Computed values

Crystal, Symmetry, Functional, Volume per atom [Å³/atom]
cubic AlTc2Si, #225, r²SCAN, 13
orthorhombic FeGeO, #38, r²SCAN, 13